Within DFT-PBEsol, Mg2CuPt2MnTi2 (space group P-4m2, tetragonal) is found to have a unit cell volume (Z = 1) of 115.2 Å³. KTaO3 (KTO) (space group Cmmm, orthorhombic) was studied in hybrid DFT (HSE06), where its unit cell volume equals 267.9 Å³ and its number of formula units Z equals 4.